Q: What does EAM (force field) give for Co2Ni3Cu2Al7 in Amm2?
A: The volume of the conventional unit cell is 374.1 Å³, the number of formula units Z is 2 and the volume per atom is 13.36 Å³.